Calculated properties

When Os2HfGe (Fm-3m) is calculated with r2SCAN, the unit cell volume is 245.9 Å³, the number of formula units Z is 4 and the volume per atom is 15.37 Å³.
We ran r2SCAN on Ta9Ir (C2/m) and found that its conventional cell volume (Z = 2) is 351.3 Å³.